First-principles data

crystal & method & remark & thickness increment Δt [Å] & energy difference ΔE per cation relative to the parent oxide crystal [eV] \\
\hline
amorphous SiO2/largely crystalline HfO2 with an oxide layer of W & r2SCAN & a learned potential made the glass & 4.416 & 0.203 \\